With PET-OMat-S (machine-learned potential), we obtain for GdNiO3 [R-3c] an elastic constant C11 of 143.3 GPa, an elastic constant C12 of 235.0 GPa, an elastic constant C13 of 95.14 GPa, an elastic constant C33 of 244.8 GPa and an elastic constant C44 of 71.90 GPa.